{"formula": "Rb4CrNp3S8", "sg": "R-3m", "xc": "r²SCAN+rVV10", "states at the Fermi level [per eV per atom]": 0.16}